First-principles data

With r2SCAN+U, we obtain for monoclinic FrCoTaO2F4 (C2) a CBM effective mass of 2.10 m0.